Computed values

rMS-RPBEl gives CaLiBi (P63/mmc) a unit-cell volume (6 atoms) of 161.9 Å³.
r2SCAN+U gives VSiF6 (R-3, no. 148) a unit-cell volume (hexagonal axes) of 276.5 Å³, a number of formula units Z of 3 and a volume per atom of 11.52 Å³.
r2SCAN+U predicts that Li2Fe2(SO4)2F3 (R3, no. 146) has a unit-cell volume (hexagonal axes) of 597.2 Å³ and a number of formula units Z of 3.
MEAM (force field) gives PtCu2 (I4_1/amd, no. 141) a unit-cell volume of 312.4 Å³ and a number of atoms in the cell of 24.